Computed values

Within r2SCAN+rVV10, hexagonal InBiSb [No. 194] is found to have a volume of the unit cell (6 atoms) of 174.9 Å³ and a volume per atom of 29.16 Å³.
rhombohedral lanthanum lutetium oxide [No. 167] was studied in MACE-MPA-0 (machine-learned potential), where its volume of the unit cell (hexagonal axes) equals 442.6 Å³, its number of formula units Z equals 6 and its volume per atom equals 14.75 Å³.
triclinic C26H24MnN6O2S2 [No. 2] was studied in r2SCAN+rVV10, where its volume of the unit cell equals 592.9 Å³ and its number of formula units Z equals 1.
Within r2SCAN+U+rVV10, monoclinic MnV5Cl12 [No. 12] is found to have a volume of the unit cell of 783.7 Å³, a number of formula units Z of 2 and a volume per atom of 21.77 Å³.
rock-salt magnesium telluride was studied in SevenNet-0 (machine-learned potential), where its volume of the unit cell equals 213.4 Å³, its number of atoms in the cell equals 8 and its volume per atom equals 26.68 Å³.
orthorhombic Pd9Se [No. 65] was studied in DFT (PBE), where its volume of the unit cell equals 640.4 Å³, its number of atoms in the cell equals 40 and its volume per atom equals 16.01 Å³.
Ca7MnHf6N14 [R-3] was studied in r2SCAN meta-GGA, where its volume of the unit cell (hexagonal axes, Z = 3) equals 1070 Å³.
Within r2SCAN meta-GGA, orthorhombic Ti2NbMo3 [No. 65] is found to have a volume of the unit cell of 385.0 Å³ and a number of formula units Z of 4.
Within vdW-DF3-opt1, Mg2ScPd [F-43m] is found to have a volume of the unit cell (16 atoms) of 293.7 Å³.
Within r2SCAN+rVV10, monoclinic Ce4Te3S4 [No. 12] is found to have a volume of the unit cell of 683.1 Å³ and a number of atoms in the cell of 22.
tetragonal ordered PbZr0.5Ti0.5O3 [No. 107] was studied in PET-MAD-S 1.6+D3(BJ) (machine-learned potential), where its volume of the unit cell (20 atoms) equals 267.2 Å³ and its volume per atom equals 13.36 Å³.
Within DFT (PBEsol), rhombohedral Cr3S4 [No. 148] is found to have a volume of the unit cell (hexagonal axes) of 649.9 Å³ and a number of atoms in the cell of 42.
MgAl2S4 [Imma] was studied in r2SCAN meta-GGA, where its volume of the unit cell equals 519.1 Å³ and its number of formula units Z equals 4.
orthorhombic Ba2MgS3 [No. 62] was studied in r2SCAN+rVV10, where its volume of the unit cell equals 656.9 Å³, its number of atoms in the cell equals 24 and its volume per atom equals 27.37 Å³.
orthorhombic AuSe2NbO7 [No. 63] was studied in r2SCAN+D3(BJ), where its volume of the unit cell (44 atoms) equals 611.1 Å³.
AgAlZrTe4 [I-4] was studied in DFT (PBEsol), where its volume of the unit cell equals 454.4 Å³, its number of atoms in the cell equals 14 and its volume per atom equals 32.46 Å³.
hexagonal CeAgSi [No. 186] was studied in r2SCAN meta-GGA, where its volume of the unit cell equals 137.7 Å³ and its number of formula units Z equals 2.
Within EAM (force field), trigonal FePtNi [No. 156] is found to have a volume of the unit cell of 36.40 Å³ and a number of atoms in the cell of 3.
Within rVV10, ZrMo2Te6 [P-31m] is found to have a volume of the unit cell (9 atoms) of 251.0 Å³.
Within r2SCAN meta-GGA, Ba3Ga2Si2 [Immm] is found to have a volume of the unit cell (Z = 2) of 428.4 Å³.
Within PET-MAD-S 1.6 (machine-learned potential), MgZn3Se4 [R3m] is found to have a volume of the unit cell (hexagonal axes, 24 atoms) of 566.2 Å³.
Within HSE06 hybrid DFT, trigonal Cd2SeTe [No. 156] is found to have a volume of the unit cell of 513.5 Å³, a number of formula units Z of 4 and a volume per atom of 32.09 Å³.
Within optPBE-vdW, SnMoSe4 [Cm] is found to have a volume of the unit cell of 296.8 Å³ and a number of atoms in the cell of 12.
trigonal ScHf15Ti16Al16 [No. 164] was studied in r2SCAN meta-GGA, where its volume of the unit cell (48 atoms) equals 871.7 Å³.
orthorhombic LaMoGa [No. 59] was studied in r2SCAN meta-GGA, where its volume of the unit cell (Z = 26) equals 1860 Å³.
Within DFT-LDA, cubic AgPbSb [No. 216] is found to have a volume of the unit cell (Z = 4) of 309.7 Å³.
hexagonal rubidium(I) oxide [No. 194] was studied in SCAN+rVV10 (remark: doubtful: it relaxed to a cell whose proportions differ from the given one's by over 8%), where its volume of the unit cell equals 197.0 Å³ and its number of atoms in the cell equals 6.
Within r2SCAN meta-GGA, tetragonal TiWC2 [No. 141] is found to have a volume of the unit cell (Z = 4) of 162.4 Å³.
Within r2SCAN meta-GGA, orthorhombic Ti3Ni4Ge2Si2 [No. 71] is found to have a volume of the unit cell of 290.2 Å³ and a number of formula units Z of 2.
tetragonal LiCuBi2O2S2 [No. 115] was studied in r2SCAN+D3(BJ), where its volume of the unit cell equals 126.5 Å³ and its number of formula units Z equals 1.
pyrochlore yttrium dititanate [No. 227] was studied in r2SCAN meta-GGA, where its volume of the unit cell equals 1030 Å³ and its number of formula units Z equals 8.
orthorhombic CsHg2F8 [No. 71] was studied in r2SCAN meta-GGA, where its volume of the unit cell equals 441.5 Å³ and its number of atoms in the cell equals 22.